Calculated properties

Calculations on monoclinic Nb16Ca7SrO32 [No. 8] with r2SCANh yield a cell volume V of 1410 Å³ and a number of formula units Z of 2.